Ir3Cu (space group No. 166) was studied in r2SCAN, where its total spin moment equals 0.00 μB/formula unit. Within PBEsol, TiRhAs (space group Pnma) is found to have a total spin moment of 0.00 μB/formula unit. DyYF6 (space group No. 150) was studied in r2SCAN (remark: 4f moments left out), where its total spin moment equals 0.00 μB/formula unit. Within r²SCAN+rVV10, (NO2F)(ClF5) (space group Cmc21) is found to have a total spin moment of 0.00 μB/formula unit. Within r2SCAN, RbSrBi2O6 (space group No. 123) is found to have a total spin moment of 0.00 μB/formula unit. Co2PdFe4 (space group No. 107) was studied in PBEsol (remark: another spin order may be lower), where its total spin moment equals 14.04 μB/formula unit. Within PBEsol, Sc2VZnN (space group No. 123) (remark: another spin order may be lower) is found to have a total spin moment of 1.20 μB/formula unit. Within r2SCAN, Hf3Zr3NiTe2 (space group No. 38) is found to have a total spin moment of 0.00 μB/formula unit. Rb5Nb4VO15 (space group No. 75) was studied in r²SCAN+rVV10, where its total spin moment equals 0.00 μB/formula unit. Within r²SCAN+SOC, Eu4SSe2Te (space group Cmmm) (remark: another spin order may be lower) is found to have a total spin moment of 27.82 μB/formula unit. Within PBE, Ni2Hg3P10 (space group R3m) is found to have a total spin moment of 0.00 μB/formula unit. Cd2In6Sn2AsP9 (space group No. 5) was studied in r²SCAN+rVV10, where its total spin moment equals 0.00 μB/formula unit.